Calculated properties

| crystal | space group | functional | result |
|---|---|---|---|
| Ag5S2F2 | C2/m | r2SCAN | 4d-projected local density of states at the Fermi level per eV per silver atom 0.13; 3p-projected local density of states at the Fermi level per eV per sulfur atom 0.43; 2p-projected local density of states at the Fermi level per eV per fluorine atom 0.047 |
| Ni2RuPd | P4/mmm | r2SCAN | 3d-projected local density of states at the Fermi level per eV per nickel atom 0.78; 4d-projected local density of states at the Fermi level per eV per ruthenium atom 1.11; 4d-projected local density of states at the Fermi level per eV per palladium atom 0.41 |